DFT results

Within r²SCAN, CaInGaO4 (Pnma) is found to have a unit cell volume (Z = 4) of 321.2 Å³.
triclinic C15H17Cl2NO2 (P-1) was studied in r2SCAN+rVV10, where its conventional cell volume equals 706.0 Å³ and its number of formula units Z equals 2.